First-principles data

NiAg7 (space group Fm-3m, #225) | MS-B86bl | volume of the unit cell: 521.8 Å³ | number of formula units Z: 4 | volume per atom: 16.31 Å³